DFT results

ZnSe, (V_Zn–V_Zn) defect complex / HSE06 (remark: v_Zn–v_Zn(0) can rearrange into a lower defect; the host may rearrange around v_Zn–v_Zn(0); v_Zn–v_Zn can rearrange into a lower defect; the host may rearrange around v_Zn(+1)) / binding energy (positive if they attract) (Fermi level at the valence band's top) 1.30 eV